Calculated properties

With DFT-r2SCAN, we obtain for monoclinic GeSiON₂ (Cm) (remark: signs depend on the cell's orientation) a Pockels coefficient (r13) of 1.13 pm/V, a Pockels coefficient (r33) of -0.76 pm/V, a Pockels coefficient (r51) of 0.63 pm/V, a Pockels coefficient (r11) of 0.50 pm/V, a Pockels coefficient (r23) of 0.48 pm/V and a Pockels coefficient (r42) of 0.48 pm/V.
Calculations on rhombohedral ordered Mg₀.₈Zn₀.₂Se (R3m) with r2SCAN and r2SCAN+rVV10 (remark: signs depend on the cell's orientation) yield a Pockels coefficient (r22) of -0.89 pm/V, a Pockels coefficient (r33) of 0.56 pm/V, a Pockels coefficient (r13) of -0.51 pm/V and a Pockels coefficient (r51) of -0.36 pm/V.
With DFT-r2SCAN, we obtain for BaCu2SiSeS3 (P1) (remark: signs depend on the cell's orientation) a Pockels coefficient (r13) of 1.08 pm/V, a Pockels coefficient (r11) of -1.05 pm/V, a Pockels coefficient (r23) of -0.85 pm/V, a Pockels coefficient (r63) of 0.62 pm/V, a Pockels coefficient (r41) of 0.51 pm/V and a Pockels coefficient (r12) of -0.50 pm/V.
With r2SCAN and r2SCAN+rVV10, we obtain for tetragonal zinc indium telluride (I4̄) (remark: signs depend on the cell's orientation) a Pockels coefficient (r63) of 5.69 pm/V, a Pockels coefficient (r41) of 5.17 pm/V, a Pockels coefficient (r51) of 0.56 pm/V and a Pockels coefficient (r13) of 0.37 pm/V.
With r2SCAN and r2SCAN+rVV10, we obtain for tetragonal ordered Mg₀.₅Cd₀.₅Se (P4̄m2) (remark: signs depend on the cell's orientation) a Pockels coefficient (r51) of 2.35 pm/V and a Pockels coefficient (r13) of 2.08 pm/V.
With DFT-r2SCAN, we obtain for ZrAuIn (F-43m) (remark: signs depend on the cell's orientation) a Pockels coefficient (r41) of 3.70 pm/V.
With r2SCAN and r2SCAN+rVV10, we obtain for tetragonal Zn₂SnSe₄ (zinc tin selenide) (I4̄2m) (remark: signs depend on the cell's orientation) a Pockels coefficient (r63) of 4.52 pm/V and a Pockels coefficient (r41) of 4.28 pm/V.
With DFT-r2SCAN, we obtain for monoclinic Al₉Si₂O₁₆(BO₃) (Cm) (remark: signs depend on the cell's orientation) a Pockels coefficient (r21) of -0.14 pm/V, a Pockels coefficient (r53) of -0.12 pm/V, a Pockels coefficient (r51) of -0.08 pm/V and a Pockels coefficient (r23) of -0.06 pm/V.
With r2SCAN and r2SCAN+rVV10, we obtain for GeAsP (P21) (remark: signs depend on the cell's orientation) a Pockels coefficient (r43) of -0.28 pm/V and a Pockels coefficient (r22) of 0.03 pm/V.